DFT results

[PBE+U] Ag3Fe2VO6 (C2/m): unit cell volume (24 atoms) = 309.4 Å³, volume per atom = 12.89 Å³
[r²SCAN] InAlSiSe4 (I-4): volume of the conventional unit cell (Z = 2) = 403.1 Å³